crystal; symmetry; experimental value; theory; result
Fe3Co; #129; Fe3Co (phase not stated): saturation magnetisation 2.504 T (298 K); r2SCAN+SOC; spin magnetization 2.50 T
Pb3S2Br2; #12; -; rSCAN; heat of formation -0.89 eV per atom